Computed values

| Compound | Symmetry | System | Functional | Result |
|---|---|---|---|---|
| AgLi2NaS2 | Ibam | - | GGA-PBE | calculated density 3.00 g/cm³; energy above the convex hull of competing phases 1 meV/atom; atomisation energy per atom 3.15 eV per atom |
| TiNi5O2F10 | P-421m | - | r²SCAN+U | calculated density 4.71 g/cm³; energy above the convex hull of competing phases 64 meV/atom |
| Sr2YTaO6 | P21/c | - | r²SCAN | r2SCAN Boltzmann-transport lattice thermal conductivity κ_l along the best-conducting direction at 300 K 3.35 W/m·K; Λ at κ_cum/κ_L = 0.5 (r2SCAN phonon BTE, 300 K) 25.6 nm; isotope-pure κ_ph at T = 300 K, averaged over directions (BTE, r2SCAN) 3.14 W/m·K; four-phonon (4ph) share of scattering among the phonons responsible for heat transport at 300 K from the Peierls–Boltzmann equation in r2SCAN 10 % |
| ZnMgSe2 | P3m1 | - | GGA-PBEsol | hole effective mass m_h* harmonically averaged over directions 0.343 mₑ; G_VRH 19.14 GPa; VRH Young's modulus 51.47 GPa; c11 82.49 GPa; c12 43.40 GPa |
| Cu4RhEu | P-6m2 | - | r²SCAN | incompressibility 119 GPa |
| RbCsSe | P41 | - | r²SCAN+rVV10 | calculated density 3.75 g/cm³; energy above the convex hull of competing phases 95 meV/atom; atomisation energy per atom 2.63 eV per atom |
| LiRbTe | P4/nmm | - | r²SCAN+rVV10 | V/N 32 Å^3/atom |
| AgRhP2Se6 | P2/c | - | r²SCAN+rVV10 | V/N 23 Å^3/atom |
| CsLuF4 | P21/c | - | r²SCAN | net spin moment 0.0 μB/atom |
| Li2O | Fm-3m | +1% biaxial strain in the (001) plane | GGA-PBE | conduction-band effective mass 0.61 mₑ |
| CuLaGe2 | Cmcm | - | r²SCAN | modulus of elasticity in shear 47 GPa; Young's modulus (Y) 119 GPa |
| WZrC | P3m1 | - | PET-MAD-S 1.6 (machine-learned potential) | V/N 14 Å^3/atom |